With r²SCAN, we obtain for HfPd₆Zn in P4/mmm (remark: without LO-TO splitting) a highest-frequency Γ mode without LO–TO splitting of 208 1/cm.